Simulation summary

Task: estimate the DFT-r2SCAN result for Ca3C3S in Cm.
Answer: electrons per atom (filled shells, C 2p) 3.6, electrons per atom (filled shells, S 3p) 5.4 and band centre from the valence band top (filled shells, S 3p) -2.71 eV

Task: estimate the DFT-r2SCAN result for RuTmB2 in Pnma.
Answer: electrons per atom (filled shells, Tm 5d) 2.1, band centre from the Fermi level (filled shells, Tm 5d) -2.96 eV, electrons per atom (filled shells, Ru 4d) 7.1, band centre from the Fermi level (filled shells, Ru 4d) -2.90 eV, electrons per atom (filled shells, B 2p) 2.5 and band centre from the Fermi level (filled shells, B 2p) -4.04 eV

Task: estimate the DFT-r2SCAN result for Ca2Pt4Ga3Bi in P-4m2.
Answer: electrons per atom (filled shells, Pt 5d) 9.1, band centre from the Fermi level (filled shells, Pt 5d) -3.56 eV, electrons per atom (filled shells, Ga 4s) 1.3, band centre from the Fermi level (filled shells, Ga 4s) -6.83 eV, electrons per atom (filled shells, Ga 4p) 2.4 and band centre from the Fermi level (filled shells, Ga 4p) -3.57 eV

Q: What does DFT-r2SCAN give for Ga7InCa2 in P-4m2?
A: The electrons per atom (filled shells, Ga 4p) is 2.3 and the band centre from the Fermi level (filled shells, Ga 4p) is -3.68 eV.

Task: estimate the DFT-r2SCAN result for KCoAu3C6N6 in P312.
Answer: electrons per atom (filled shells, C 2p) 2.5, band centre from the valence band top (filled shells, C 2p) -4.26 eV, electrons per atom (filled shells, N 2p) 3.7 and band centre from the valence band top (filled shells, N 2p) -4.11 eV

Task: estimate the DFT-r2SCAN result for LaNb3O9 in C2.
Answer: electrons per atom (filled shells, La 5d) 1.0, band centre from the valence band top (filled shells, La 5d) -2.80 eV, electrons per atom (filled shells, La 4f) 0.2, band centre from the valence band top (filled shells, La 4f) -1.67 eV, electrons per atom (filled shells, Nb 4d) 2.4 and band centre from the valence band top (filled shells, Nb 4d) -3.81 eV

Q: What does DFT-r2SCAN give for Au2Pd4Ni in Cmmm?
A: The electrons per atom (filled shells, Ni 3d) is 8.7, the band centre from the Fermi level (filled shells, Ni 3d) is -2.18 eV, the electrons per atom (filled shells, Pd 4d) is 9.3, the band centre from the Fermi level (filled shells, Pd 4d) is -2.54 eV, the electrons per atom (filled shells, Au 5d) is 9.7 and the band centre from the Fermi level (filled shells, Au 5d) is -4.00 eV.

Task: estimate the r2SCAN+rVV10 result for NiYSrTe3 in C2/m.
Answer: electrons per atom (filled shells, Y 4d) 2.0, electrons per atom (filled shells, Ni 3d) 8.9, band centre from the Fermi level (filled shells, Ni 3d) -1.77 eV, electrons per atom (filled shells, Te 5s) 1.8, band centre from the Fermi level (filled shells, Te 5s) -11.45 eV and electrons per atom (filled shells, Te 5p) 4.8